Simulation summary

Calculations on hexagonal Zn3Cu2Gd (P6/mmm) with DFT-r2SCAN yield a Vzz(Gd) of 6.10 ×10²¹ V/m², an EFG asymmetry (Gd) of 0.01, a modulus of the gadolinium nuclear quadrupole coupling e²Qq/h of 187 MHz, a Gd NQR frequency ν_NQR (highest line) of 93.6 MHz, a Vzz(Cu) of -2.33 ×10²¹ V/m² and an EFG asymmetry (Cu) of 0.06.

Calculations on orthorhombic Al2GaCuLa (Imm2) with DFT-r2SCAN yield a C_abs/V of a small sphere in water (400–700 nm) of 13 μm²/μm³ and a C_abs/V of a small sphere in water (700–1350 nm) of 4.6 μm²/μm³.

Calculations on triclinic V3Sc2O8 (P-1) with GW (G0W0@r2SCAN) yield a calculated minimum direct band gap of 1.44 eV, a calculated Eg^SOC of 1.43 eV, a quasi-particle pole strength at the valence band top of 0.63 and a Z(CBM) of 0.65.

Calculations on monoclinic InSe2 (C2/m) with r2SCAN+rVV10 yield a bulk modulus B0 of 34 GPa.

With DFT-r2SCAN, we obtain for a self-localized hole in lanthanum borogermanate stillwellite (P31) a polaron self-trapping energy of 0.96 eV, a trap level above the valence band edge of 2.34 eV and a lattice deformation energy of 1.38 eV.

With DFT-r2SCAN, we obtain for orthorhombic SnAu4Ag2 (Cmmm) a Drude plasma energy ħΩ_p of 6.42 eV, an rms Fermi velocity ⟨v_F²⟩^(1/2) of 9.56 ×10⁵ m/s, a ρ0 × λ of 12.3 ×10⁻¹⁶ Ω m², a minimum plasma frequency of 6.21 eV, an ωp,max of 6.56 eV and a resistivity scaling figure of merit ρλ for the best axis of 11.7 ×10⁻¹⁶ Ω m².

Calculations on TaAs(001) [I41md] grown on V3Si(100) [Pm-3n], lattice match 2 with r2SCAN+rVV10 yield a W_sep of 2.43 J/m², a shortest interfacial contact distance of 2.42 angstrom and a contact potential difference Φ(TaAs) − Φ(V3Si) of -0.0426 eV.

With r2SCAN+rVV10, we obtain for FrAuPo (Pmma) an energy above the convex hull of 0.0 meV atom⁻¹, a density of 8.35 g cm⁻³ and a formation energy per atom including spin-orbit coupling of -0.557 eV/atom.

Calculations on monoclinic Cu5Pt2 (C2/m) with DFT-r2SCAN yield a Drude plasma energy ħΩ_p of 5.57 eV, an rms Fermi velocity ⟨v_F²⟩^(1/2) of 7.16 ×10⁵ m/s, a ρ0 × λ of 11.9 ×10⁻¹⁶ Ω m², a minimum plasma frequency of 5.31 eV, an ωp,max of 6.07 eV and a resistivity scaling figure of merit ρλ for the best axis of 10.8 ×10⁻¹⁶ Ω m².

With DFT-r2SCAN, we obtain for CaRhB4 (Cmmm) an imaginary part of the interband dielectric function at 3 eV of 14 and an imaginary part of the interband dielectric function at 5 eV of 6.7.

Calculations on manganese incorporated on the hafnium sublattice in tetragonal Hf3SiO8 (I-42m) (site 4d at 0 0.5 0.25) with r2SCAN with HSE06 band edges yield a no. of unpaired electrons for defect charge +2 of 1, a no. of unpaired electrons for defect charge +1 of 2, a no. of unpaired electrons for defect charge 0 of 3, a no. of unpaired electrons for defect charge -1 of 4 and a no. of unpaired electrons for defect charge -2 of 5.

With DFT-r2SCAN, we obtain for orthorhombic CrMo2Si (Ama2) a Mo 4d electron count per atom (filled states) of 5.3, a mean energy of the filled molybdenum 4d states measured from the Fermi level of -3.11 eV, a Cr 3d electron count per atom (filled states) of 5.2, a mean energy of the filled chromium 3d states measured from the Fermi level of -2.38 eV, a Si 3p electron count per atom (filled states) of 2.9 and a mean energy of the filled silicon 3p states measured from the Fermi level of -4.38 eV.

Calculations on wurtz-stannite HgCu2SiS4 with DFT-r2SCAN yield a single-axis r.m.s. amplitude of vibration of Hg at 0 K of 4.3 pm and a single-axis r.m.s. amplitude of vibration of Hg at 300 K of 14.0 pm.

With DFT-r2SCAN, we obtain for Ac2GeMoO8 (I-4) a Ge 4p electron count per atom (filled states) of 1.0, a band center ε_4p − E_VBM of occupied Ge states of -2.99 eV, a Mo 4d electron count per atom (filled states) of 3.3, a band center ε_4d − E_VBM of occupied Mo states of -5.00 eV, an O 2p electron count per atom (filled states) of 4.8 and a band center ε_2p − E_VBM of occupied O states of -2.33 eV.

Calculations on n-type carriers in triclinic Ag2BaSiTe3Se (P1) with HSE06 + spin-orbit coupling yield a highest power factor normalised by the relaxation time at 300 K with a Seebeck coefficient of magnitude no less than 100 microvolts per K of 2.6 ×10¹⁰ W/(m K² s), a highest power factor normalised by the relaxation time at 600 K with a Seebeck coefficient of magnitude no less than 100 microvolts per K of 7.0 ×10¹⁰ W/(m K² s) and a highest power factor normalised by the relaxation time at 900 K with a Seebeck coefficient of magnitude no less than 100 microvolts per K of 15 ×10¹⁰ W/(m K² s).

With DFT-r2SCAN, we obtain for PrGa2 (P6/mmm) a Fermi-level DOS projected onto Pr 5d orbitals (per eV per Pr atom) of 0.82, a Fermi-level DOS projected onto Ga 4s orbitals (per eV per Ga atom) of 0.008 and a Fermi-level DOS projected onto Ga 4p orbitals (per eV per Ga atom) of 0.19.

Calculations on Zr6IrPt (I4/mmm) with DFT-r2SCAN yield a shear modulus of 54.0 GPa, an elastic modulus of 142 GPa, a Poisson's ratio ν of 0.31, a density of 9.46 g cm⁻³, a modulus of hydrostatic compression of 124 GPa and a universal anisotropic index of 0.36.

Calculations on triclinic C6H6Cl2CuN4 (P-1) with r2SCAN+rVV10 yield a formation energy of 0.0 eV/atom.

With DFT-r2SCAN, we obtain for orthorhombic Sr3SiP4 (Pnma) (at 300 K) a κL along a of 1.9 W/m·K, a lattice contribution to the b-axis thermal conductivity of 2.2 W/m·K and a lattice thermal conductivity along the c axis of 1.4 W/m·K.

Calculations on tetragonal Zn5AuAg4 (P4/mmm) with DFT-r2SCAN yield a bulk modulus B0 of 113 GPa.

Calculations on orthorhombic Zn3Cu3Ir2 (Pmmm) with DFT-r2SCAN yield a Fermi-level DOS projected onto Ir 5d orbitals (per eV per Ir atom) of 0.42, a Fermi-level DOS projected onto Cu 3d orbitals (per eV per Cu atom) of 0.090 and a Fermi-level DOS projected onto Zn 3d orbitals (per eV per Zn atom) of 0.011.

Calculations on rhombohedral ErTlSe2 (R-3m) (at 600 K) with r2SCAN+rVV10 yield a 50% thermal conductivity accumulation frequency of 37 cm^-1 and a 90% thermal conductivity accumulation frequency of 143 cm^-1.

With r2SCANh, we obtain for cubic Zn26MgS27 (F-43m) a magnetic moment of 0.0 μ_B/atom.

With DFT-r2SCAN, we obtain for hexagonal Ga2Pt4ScY (P-6m2) an average QTAIM atomic volume of Y of 14.1 Å3, an average QTAIM atomic volume of Sc of 10.5 Å3, an average QTAIM atomic volume of Pt of 22.7 Å3 and an average QTAIM atomic volume of Ga of 13.7 Å3.